Al6C3N2 [R-3m], aluminum-site tungsten (next to 1 N), site fraction 1/24 by PBEsol (remark: doubtful) => net spin magnetisation per cell 0.245 Bohr magnetons, maximum atom-resolved spin moment 0.028 Bohr magnetons
Ba3Cu2O5S2Sc2 [I4/mmm], copper-site cadmium, site fraction 1/4 by LDA+U (remark: doubtful) => net spin magnetisation per cell 0.373 Bohr magnetons, maximum atom-resolved spin moment 0.091 Bohr magnetons
n = 2 Ruddlesden–Popper O7Sr3Ti2, strontium-site rhenium (9-fold site), site fraction 1/12 by mBEEF => net spin magnetisation per cell 0.999 Bohr magnetons, maximum atom-resolved spin moment 0.852 Bohr magnetons
cesium diuranate [C2/m], cesium-site barium, doped with 25% barium by PBEsol => net spin magnetisation per cell 1 Bohr magnetons, maximum atom-resolved spin moment 0.224 Bohr magnetons
selenium dioxide [Pmc21], selenium-site gold (site 2 of 2), site fraction 1/8 by rVV10 => net spin magnetisation per cell 1 Bohr magnetons, maximum atom-resolved spin moment 0.343 Bohr magnetons
Mg3S2Se5Zn4 [R3m], neutral magnesium monovacancy (next to 1 S and 3 Se), cell size N_atoms = 42 by r2SCAN+D3(BJ) (remark: doubtful: the moment doesn't fit the electron count, so bands are partly filled on this k-mesh) => net spin magnetisation per cell 1.887 Bohr magnetons, maximum atom-resolved spin moment 0.355 Bohr magnetons
lithium peroxide [P42/mnm], neutral lithium monovacancy, cell size N_atoms = 32 by PBEsol => net spin magnetisation per cell 1 Bohr magnetons, maximum atom-resolved spin moment 0.189 Bohr magnetons
Al6GaSb7 [R3m], neutral antimony monovacancy (site 2 of 7), cell size N_atoms = 42 by r²SCAN => net spin magnetisation per cell 1 Bohr magnetons, maximum atom-resolved spin moment 0.148 Bohr magnetons
Bi2MnS4 [P-1], manganese-site antimony (site 2 of 2), site fraction 1/4 by Hartree-Fock (remark: not the ground state; doubtful: the moment doesn't fit the electron count, so bands are partly filled on this k-mesh) => net spin magnetisation per cell 15 Bohr magnetons, maximum atom-resolved spin moment 4.725 Bohr magnetons
HfO3Ra [Pm-3m], neutral radium-on-hafnium antisite defect, cell size N_atoms = 35 by rMS-RPBEl => net spin magnetisation per cell 1.998 Bohr magnetons, maximum atom-resolved spin moment 0.307 Bohr magnetons
O5Sr3Ti [I4/mcm], titanium-site vanadium, site fraction 1/4 by r²SCAN => net spin magnetisation per cell 1 Bohr magnetons, maximum atom-resolved spin moment 0.757 Bohr magnetons
PbTi3O7 [P21/m], In substituting for Pb, 1 in 4 by PBEsol (remark: doubtful: the cell isn't fully relaxed) => net spin magnetisation per cell 0.533 Bohr magnetons, maximum atom-resolved spin moment 0.070 Bohr magnetons
Br4Cu2Zn [P-42m], copper-site cadmium, site fraction 1/8 by HLE16 => net spin magnetisation per cell 0.997 Bohr magnetons, maximum atom-resolved spin moment 0.403 Bohr magnetons
double perovskite Ba2CoO6Re, cobalt-site cadmium, site fraction 1/4 by TASK (remark: not the ground state; doubtful) => net spin magnetisation per cell 5 Bohr magnetons, maximum atom-resolved spin moment 2.624 Bohr magnetons
SnTi3O7 [P21/m], Bi substituting for Sn, 1 in 4 by LDA (remark: doubtful) => net spin magnetisation per cell 0.000 Bohr magnetons, maximum atom-resolved spin moment 0.000 Bohr magnetons
zinc-blende HgSe [F-43m], Co substituting for Hg, 3.7% Co by r²SCAN (remark: doubtful: the moment doesn't fit the electron count, so bands are partly filled on this k-mesh) => net spin magnetisation per cell 2.75 Bohr magnetons, maximum atom-resolved spin moment 2.407 Bohr magnetons
SnGe10Si [P3m1], neutral Ge vacancy (site 9 of 10), 48-atom cell by PBEsol (remark: doubtful) => net spin magnetisation per cell 0.202 Bohr magnetons, maximum atom-resolved spin moment 0.027 Bohr magnetons
C4CdHgN4Se4 [P1], selenium-site bismuth, site fraction 1/8 by r2SCAN+rVV10 => net spin magnetisation per cell 1 Bohr magnetons, maximum atom-resolved spin moment 0.202 Bohr magnetons
MgAl2O4 [Cmcm], C substituting for O (next to 3 Al), 1 in 24 by mTASK => net spin magnetisation per cell 1.99 Bohr magnetons, maximum atom-resolved spin moment 0.814 Bohr magnetons
Na2LaO6I [R-3], Ba substituting for La, 1 in 7 by r²SCAN => net spin magnetisation per cell 0.999 Bohr magnetons, maximum atom-resolved spin moment 0.037 Bohr magnetons
CaGe2O5 [P-1], Cr substituting for Ca, 1 in 4 by PBEsol => net spin magnetisation per cell 3.932 Bohr magnetons, maximum atom-resolved spin moment 3.150 Bohr magnetons
AgAlS4Zn2 [I-42m], aluminum-site mercury, site fraction 1/4 by HSE06 (remark: doubtful) => net spin magnetisation per cell 1 Bohr magnetons
GeH2K3NO3 [P-1], neutral nitrogen monovacancy, cell size N_atoms = 40 by r²SCAN => net spin magnetisation per cell 1 Bohr magnetons, maximum atom-resolved spin moment 0.040 Bohr magnetons
BaCuBiTe3 [P-1], neutral Bi vacancy, 36-atom cell by DSH (remark: doubtful) => net spin magnetisation per cell 0.000 Bohr magnetons, maximum atom-resolved spin moment 0.116 Bohr magnetons
Hf2N2O [I4/mmm], oxygen-site phosphorus, site fraction 1/5 by PBEsol => net spin magnetisation per cell 1 Bohr magnetons, maximum atom-resolved spin moment 0.309 Bohr magnetons
CsBiSe2 [R-3m], Pb substituting for Bi, 1 in 7 by r²SCAN => net spin magnetisation per cell 1 Bohr magnetons, maximum atom-resolved spin moment 0.119 Bohr magnetons
AlInS3, sulfur-site phosphorus (site 1 of 3) in a sheet, site fraction 1/24 by LDA => net spin magnetisation per cell 1 Bohr magnetons, maximum atom-resolved spin moment 0.859 Bohr magnetons
Co3NiPd [R3m], cobalt-site iron (next to 9 Co and 3 Ni), doped with 16.7% iron by r2SCAN-L (remark: doubtful: differences from other cells or methods may come from unequal k-meshes, smearings or other settings) => net spin magnetisation per cell 13.15 Bohr magnetons
Cd4Se7TeZn4 [P3m1], selenium-site antimony (site 7 of 7), doped with 14.3% antimony by r²SCAN (remark: doubtful) => net spin magnetisation per cell 0.347 Bohr magnetons, maximum atom-resolved spin moment 0.134 Bohr magnetons
BiNbO4 [I41/a], neutral Nb vacancy, 24-atom cell by TM => net spin magnetisation per cell 0.998 Bohr magnetons, maximum atom-resolved spin moment 0.086 Bohr magnetons
CrVO4-type O4PV [Cmcm], neutral phosphorus-on-vanadium antisite defect, cell size N_atoms = 36 by EV93 (remark: not the ground state) => net spin magnetisation per cell 10 Bohr magnetons, maximum atom-resolved spin moment 1.911 Bohr magnetons
BaBiO6Rh [P312], neutral interstitial barium, cell size N_atoms = 27 by vdW-DF2 => net spin magnetisation per cell 4 Bohr magnetons, maximum atom-resolved spin moment 0.691 Bohr magnetons